formula & symmetry & theory & result \\
\hline
alpha-quartz germanium dioxide & No. 152 & SevenNet-l3i5 (machine-learned potential) & conventional cell volume (9 atoms) 129.7 Å³ \\
BeCuS2 & P-4m2 & DFT (PBEsol) & cell volume 61.54 Å³; number of atoms in the cell 4 \\
Ca2LaS3 & P-3m1 & r²SCAN+SOC & unit cell volume 143.3 Å³; number of formula units Z 1; volume per atom 23.89 Å³ \\
4H-zinc sulfide & No. 186 & vdW-DF-cx & unit cell volume (Z = 4) 155.5 Å³; volume per atom 19.43 Å³ \\
NaFeAs (sodium iron arsenide) & No. 129 & WC & conventional cell volume 103.2 Å³; number of formula units Z 2 \\
AlCuV & No. 129 & DFT (PBEsol) & volume of the unit cell 79.05 Å³; number of atoms in the cell 6 \\
Sr2MnTe6 & Amm2 & r²SCAN+rVV10 & unit cell volume (18 atoms) 580.9 Å³ \\
In4N2PAs & No. 82 & DFT (PBEsol) & cell volume V (Z = 2) 325.2 Å³ \\
CoAuO2 & No. 166 & HSE06 hybrid DFT & conventional cell volume (hexagonal axes, 12 atoms) 131.0 Å³ \\
NiCoMnSb & No. 216 & r2SCAN meta-GGA & unit cell volume 222.4 Å³; number of atoms in the cell 16 \\
ScYP & No. 139 & r2SCAN meta-GGA & unit-cell volume 252.2 Å³; number of atoms in the cell 12; volume per atom 21.02 Å³ \\
Ta2Nb2Se3S3 & Pm & r2SCAN meta-GGA & unit cell volume 193.6 Å³; number of formula units Z 1 \\